Simulation summary

| Formula | Symmetry | System | Theory | Result |
|---|---|---|---|---|
| Ca4Cu3AuGa2 | Cm, #8 | biaxially strained by +2% in the (001) plane | GGA-PBEsol | softest optical mode frequency at q = 0 (negative if unstable) 56.95 cm⁻¹ |
| TiVMo6 | P4/mmm, #123 | - | r²SCAN | unscreened Drude plasma frequency ħω_p 7.10 eV; minimum unscreened plasma energy over polarizations 7.05 eV; lowest plasmon energy 11.15 eV; −Re(ε)/Im(ε) at a wavelength of 633 nm 0.08; solar absorptance of an opaque sample 33 %; luminous transmittance of a 10 nm thick film 15 % |